Calculated properties

Within DFT (r2SCAN), CsKHf4Sb4ON (P4/mmm) is found to have a cell volume (Z = 1) of 328.8 Å³.